Simulation summary

Formula	Functional	Remark	Result	measured
Sc/GaAs(100) Schottky junction	r2SCAN with HSE06 band edges	this method failed a lab check: a barrier's change between two contacts on one III–V crystal; this method failed a lab check: a barrier's change between two nitrides or other such compounds on Si or Ge	electron barrier -0.01 eV; hole barrier 1.23 eV	Sc on GaAs: Schottky barrier for electrons = 0.71 eV (film, 1e+16 carriers per cm³, MOCVD-grown GaAs, metal deposited in UHV, I-V)
trigonal Sb2Te(0001)/paraelectric BaAl2O4(0001)	r2SCAN+rVV10 with HSE06 band edges	this method failed a lab check: a barrier's change between two metals on one substrate	electron barrier 3.22 eV; hole barrier 2.42 eV	-
tetragonal Hf5Te4(110)/M'-GdTaO4(001)	r2SCAN+rVV10 with HSE06 band edges	this method failed a lab check: a barrier's change between two metals on one substrate; 4f levels left out	electron barrier 0.47 eV; hole barrier 5.13 eV	-
Heusler Co2MnGe(110)/orthorhombic Sc2Se3(001)	r2SCAN+rVV10 with HSE06 band edges	this method failed a lab check: a barrier's change between two metals on one substrate	electron barrier 0.172 eV; hole barrier 1.08 eV	-
lithium niobate-type LiTaO3(10−10)–V(110) interface	r2SCAN+rVV10 with HSE06 band edges	-	electron barrier 0.83 eV	-
tetragonal CuAl2(110)/trigonal AlPO4(0001)	r2SCAN+rVV10 with HSE06 band edges	this method failed a lab check: a barrier's change between two metals on one substrate	electron barrier 2.67 eV; hole barrier 5.17 eV	-
bcc Ta(110)/cubic LaAlO3(110)	r2SCAN+rVV10 with HSE06 band edges	this method failed a lab check: a barrier's change between two metals on one substrate	electron barrier 0.459 eV; hole barrier 4.41 eV	-
Pm-3m HoRh(110) on Cmcm InBr(010)	r2SCAN+rVV10 with HSE06 band edges	this method failed a lab check: a barrier's change between two metals on one substrate; 4f levels left out	electron barrier 0.09 eV; hole barrier 1.22 eV	-
fcc Ac(100)/tetragonal ZnGa2Se4(100)	r2SCAN+rVV10 with HSE06 band edges	this method failed a lab check: a barrier's change between two metals on one substrate	electron barrier 0.566 eV; hole barrier 1.86 eV	-
tetragonal ZrSiS(001)/trigonal InSiTe3(0001)	r2SCAN+rVV10 with HSE06 band edges	this method failed a lab check: a barrier's change between two metals on one substrate	electron barrier 0.136 eV; hole barrier 0.737 eV	-
β′-TaRu(101)/tetragonal PdS(001)	r2SCAN+rVV10 with HSE06 band edges	this method failed a lab check: a barrier's change between two metals on one substrate	electron barrier -0.19 eV; hole barrier 1.08 eV	-
TiAl3/GaN(10-10) Schottky junction	r2SCAN with HSE06 band edges	this method failed its lab check	electron barrier 0.52 eV; hole barrier 2.63 eV	-
Pt(100)/monolayer α-In2Se3 (tetrahedral In down) contact	r2SCAN+rVV10 with HSE06 band edges	the sheet didn't stay whole; this method failed a lab check: a barrier's change between two contacts, against spectra	electron barrier 0.30 eV; hole barrier 1.238 eV	-
tetragonal Sn(100)/orthorhombic SiS2(010)	r2SCAN+rVV10 with HSE06 band edges	this method failed a lab check: a barrier's change between two metals on one substrate	electron barrier 1.11 eV; hole barrier 2.77 eV	-
TaMoN/diamond(111) Schottky junction	r2SCAN with HSE06 band edges	this method failed its lab check	electron barrier 4.47 eV; hole barrier 0.83 eV	-
HfSi/α-Ga2O3(11-20) Schottky junction	r2SCAN with HSE06 band edges	this method failed its lab check	electron barrier 0.13 eV; hole barrier 4.50 eV	-
Cmcm YGe(010) on Imma Zn2SnO4(010) [spinel (110)]	r2SCAN+rVV10 with HSE06 band edges	this method failed a lab check: a barrier's change between two metals on one substrate	electron barrier -0.0956 eV; hole barrier 2.91 eV	-
Cu(001) on MgGa2O4(001) (spinel structure)	r2SCAN+rVV10 with HSE06 band edges	-	electron barrier 1.47 eV	-
WC-type MoP(10-11)/hexagonal LaSeF(10-10)	r2SCAN+rVV10 with HSE06 band edges	this method failed a lab check: a barrier's change between two metals on one substrate	electron barrier 0.69 eV; hole barrier 1.75 eV	-
hexagonal NdGa2(10-11)/cubic CdS(110)	r2SCAN+rVV10 with HSE06 band edges	this method failed a lab check: a barrier's change between two metals on one substrate; 4f levels left out	electron barrier 0.442 eV; hole barrier 1.67 eV	-
PdSn4/InAlP2(001) Schottky junction	r2SCAN with HSE06 band edges	this method failed its lab check	electron barrier 1.12 eV; hole barrier 1.11 eV	-
trigonal TiTe2(0001)/trigonal Te(10-10)	r2SCAN+rVV10 with HSE06 band edges	this method failed a lab check: a barrier's change between two metals on one substrate	electron barrier 0.540 eV; hole barrier -0.128 eV	-
orthorhombic YSi(010)/δ-ZnCl2(010)	r2SCAN+rVV10 with HSE06 band edges	this method failed a lab check: a barrier's change between two metals on one substrate	electron barrier 1.22 eV; hole barrier 4.34 eV	-
Au/InP(110) Schottky junction	r2SCAN with HSE06 band edges	this method failed a lab check: a barrier's change between two contacts on one III–V crystal; this method failed a lab check: a barrier's change between two nitrides or other such compounds on Si or Ge	electron barrier 0.506 eV; hole barrier 0.830 eV	Au on InP: Schottky barrier for electrons = 0.5 eV (single crystal, (110) face, clean surface before H2S exposure; n-type implied), Schottky barrier for holes = 0.76 eV ((110) face, 300 K, p-type, atomically clean surface, C-V)